Simulation summary

We ran r2SCAN on CuSc$_3$Si$_3$ (C2/m) and found that its EFG V$_{zz}$ (Cu) is 1.51 ×10²¹ V/m², its EFG asymmetry parameter η at the Cu site is 0.40, its Cu NQCC (absolute value) is 8.02 MHz and its highest ν$_{NQR}$(Cu) is 4.12 MHz.
We ran r2SCAN on Ca3Ni6PtB2 (R-3m) and found that its EFG V$_{zz}$ (Ni) is -1.96 ×10²¹ V/m², its EFG asymmetry parameter η at the Ni site is 0.78, its Ni NQCC (absolute value) is 7.68 MHz, its highest ν$_{NQR}$(Ni) is 4.21 MHz, its EFG V$_{zz}$ (B) is -0.41 ×10²¹ V/m² and its EFG asymmetry parameter η at the B site is 0.00.
We ran r²SCAN+rVV10 on C$_{21}$H$_{18}$Si (P$\bar{1}$) and found that its EFG V$_{zz}$ (Si) is 1.31 ×10²¹ V/m² and its EFG asymmetry parameter η at the Si site is 0.24.
When InAgNa$_2$Br$_6$ (R3) is calculated with r²SCAN+rVV10, the EFG V$_{zz}$ (Ag) is 0.45 ×10²¹ V/m², the EFG asymmetry parameter η at the Ag site is 0.00, the EFG V$_{zz}$ (In) is -0.069 ×10²¹ V/m², the EFG asymmetry parameter η at the In site is 0.00, the In NQCC (absolute value) is 1.28 MHz and the highest ν$_{NQR}$(In) is 0.214 MHz.
We ran r2SCAN on Au$_6$LaBa$_2$ (P6/mmm) and found that its EFG V$_{zz}$ (Ba) is 3.85 ×10²¹ V/m², its EFG asymmetry parameter η at the Ba site is 0.00, its Ba NQCC (absolute value) is 22.0 MHz, its highest ν$_{NQR}$(Ba) is 11.0 MHz, its EFG V$_{zz}$ (La) is -3.36 ×10²¹ V/m² and its EFG asymmetry parameter η at the La site is 0.00.
We ran r2SCAN on Al$_2$Ag$_{10}$Ca (Fmmm) and found that its EFG V$_{zz}$ (Ca) is -0.30 ×10²¹ V/m², its EFG asymmetry parameter η at the Ca site is 0.89, its Ca NQCC (absolute value) is 0.296 MHz, its highest ν$_{NQR}$(Ca) is 0.058 MHz, its EFG V$_{zz}$ (Al) is -0.85 ×10²¹ V/m² and its EFG asymmetry parameter η at the Al site is 0.25.
We ran r2SCAN on ZnFeGe$_4$ (I4/mcm) and found that its EFG V$_{zz}$ (Fe) is -1.12 ×10²¹ V/m², its EFG asymmetry parameter η at the Fe site is 0.00, its EFG V$_{zz}$ (Zn) is -6.86 ×10²¹ V/m², its EFG asymmetry parameter η at the Zn site is 0.00, its Zn NQCC (absolute value) is 20.2 MHz and its highest ν$_{NQR}$(Zn) is 6.07 MHz.
When ordered Hg$_{0.5}$Cd$_{0.5}$Te (R3m) is calculated with r²SCAN+rVV10, the EFG V$_{zz}$ (Cd) is 0.39 ×10²¹ V/m² and the EFG asymmetry parameter η at the Cd site is 0.00.
When Dy3NiSi2 (#62) is calculated with r2SCAN, the EFG V$_{zz}$ (Ni) is 7.88 ×10²¹ V/m², the EFG asymmetry parameter η at the Ni site is 0.45, the Ni NQCC (absolute value) is 30.9 MHz and the highest ν$_{NQR}$(Ni) is 16.0 MHz.
When Cs2SbHCl6 (Cm) is calculated with r²SCAN+rVV10, the EFG V$_{zz}$ (Cs) is 2.87 ×10²¹ V/m², the EFG asymmetry parameter η at the Cs site is 0.84, the Cs NQCC (absolute value) is 0.238 MHz, the highest ν$_{NQR}$(Cs) is 0.047 MHz, the EFG V$_{zz}$ (Sb) is -9.97 ×10²¹ V/m² and the EFG asymmetry parameter η at the Sb site is 0.58.
When RbK2ZrF7 (Cm) is calculated with r2SCAN, the EFG V$_{zz}$ (Rb) is 7.71 ×10²¹ V/m², the EFG asymmetry parameter η at the Rb site is 0.32, the Rb NQCC (absolute value) is 24.9 MHz, the highest ν$_{NQR}$(Rb) is 12.6 MHz, the EFG V$_{zz}$ (K) is 2.37 ×10²¹ V/m² and the EFG asymmetry parameter η at the K site is 0.53.
We ran r²SCAN+U on LiTl4Ni4O12 (P1) and found that its EFG V$_{zz}$ (Li) is -0.159 ×10²¹ V/m², its EFG asymmetry parameter η at the Li site is 0.82, its Li NQCC (absolute value) is 0.153 MHz and its highest ν$_{NQR}$(Li) is 0.085 MHz.
We ran r2SCAN on Pt2Te (C2/m) and found that its EFG V$_{zz}$ (Te) is 9.53 ×10²¹ V/m² and its EFG asymmetry parameter η at the Te site is 0.59.
When Pd$_3$Mg$_2$Ca (P4/mmm) is calculated with r2SCAN, the EFG V$_{zz}$ (Ca) is -2.42 ×10²¹ V/m², the EFG asymmetry parameter η at the Ca site is 0.00, the Ca NQCC (absolute value) is 2.39 MHz, the highest ν$_{NQR}$(Ca) is 0.512 MHz, the EFG V$_{zz}$ (Mg) is -0.05 ×10²¹ V/m² and the EFG asymmetry parameter η at the Mg site is 0.00.
When Mg2Ga7 (P-31m) is calculated with r2SCAN, the EFG V$_{zz}$ (Mg) is -1.03 ×10²¹ V/m², the EFG asymmetry parameter η at the Mg site is 0.00, the Mg NQCC (absolute value) is 4.98 MHz and the highest ν$_{NQR}$(Mg) is 1.49 MHz.
We ran r2SCAN on GaAg$_4$ (Fdd2) and found that its EFG V$_{zz}$ (Ga) is 3.06 ×10²¹ V/m², its EFG asymmetry parameter η at the Ga site is 0.38, its Ga NQCC (absolute value) is 12.7 MHz and its highest ν$_{NQR}$(Ga) is 6.48 MHz.
When Zr2AlSi3 (Amm2) is calculated with r2SCAN, the EFG V$_{zz}$ (Al) is -1.61 ×10²¹ V/m², the EFG asymmetry parameter η at the Al site is 0.01, the Al NQCC (absolute value) is 5.69 MHz and the highest ν$_{NQR}$(Al) is 1.71 MHz.
When Ni21Ge2B6 (Fm-3m) is calculated with r2SCAN, the EFG V$_{zz}$ (Ge) is 0.00 ×10²¹ V/m², the EFG V$_{zz}$ (B) is 0.29 ×10²¹ V/m², the EFG asymmetry parameter η at the B site is 0.00, the B NQCC (absolute value) is 0.287 MHz and the highest ν$_{NQR}$(B) is 0.144 MHz.
We ran r2SCAN on Al$_2$BiS$_4$ (P4/nnc) and found that its EFG V$_{zz}$ (Bi) is -107 ×10²¹ V/m², its EFG asymmetry parameter η at the Bi site is 0.00, its Bi NQCC (absolute value) is 1095 MHz, its highest ν$_{NQR}$(Bi) is 182 MHz, its EFG V$_{zz}$ (S) is -3.96 ×10²¹ V/m² and its EFG asymmetry parameter η at the S site is 0.29.
When InSb$_3$F$_{18}$ (P$\bar{3}$c1) is calculated with r²SCAN+rVV10, the EFG V$_{zz}$ (In) is -2.50 ×10²¹ V/m², the EFG asymmetry parameter η at the In site is 0.00, the In NQCC (absolute value) is 46.6 MHz, the highest ν$_{NQR}$(In) is 7.77 MHz, the EFG V$_{zz}$ (Sb) is -10.2 ×10²¹ V/m² and the EFG asymmetry parameter η at the Sb site is 0.77.
When Ca3CuIn3Ge2 (P-62m) is calculated with r2SCAN, the EFG V$_{zz}$ (Ge) is -14.5 ×10²¹ V/m², the EFG asymmetry parameter η at the Ge site is 0.00, the Ge NQCC (absolute value) is 68.5 MHz and the highest ν$_{NQR}$(Ge) is 11.4 MHz.
We ran r²SCAN+rVV10 on Na3HBrCl (P21/m) and found that its EFG V$_{zz}$ (H) is -0.146 ×10²¹ V/m², its EFG asymmetry parameter η at the H site is 0.85, its H NQCC (absolute value) is 0.010 MHz, its highest ν$_{NQR}$(H) is 0.010 MHz, its EFG V$_{zz}$ (Br) is -1.40 ×10²¹ V/m² and its EFG asymmetry parameter η at the Br site is 0.99.
We ran r2SCAN on elpasolite EuNaCs$_2$F$_6$ and found that its EFG V$_{zz}$ (Cs) is -0.157 ×10²¹ V/m², its EFG asymmetry parameter η at the Cs site is 0.00, its Cs NQCC (absolute value) is 0.013 MHz, its highest ν$_{NQR}$(Cs) is 0.003 MHz, its EFG V$_{zz}$ (Na) is -0.039 ×10²¹ V/m² and its EFG asymmetry parameter η at the Na site is 0.00.
We ran r2SCAN on GaScSr$_2$O$_5$ (Cmc2$_1$) and found that its EFG V$_{zz}$ (Sc) is 2.72 ×10²¹ V/m², its EFG asymmetry parameter η at the Sc site is 0.67, its Sc NQCC (absolute value) is 14.5 MHz, its highest ν$_{NQR}$(Sc) is 2.95 MHz, its EFG V$_{zz}$ (Ga) is 6.60 ×10²¹ V/m² and its EFG asymmetry parameter η at the Ga site is 0.59.